{"formula": "zincblende ZnS", "sg": "F4̄3m", "xc": "MACE-MPA-0+D3(BJ) (machine-learned potential)", "unit cell volume (Z = 4) [Å³]": 155.9}
{"formula": "TiNbAlC", "sg": "P-6m2", "xc": "PBEsol", "unit cell volume [Å³]": 111.2, "number of atoms in the cell": 8}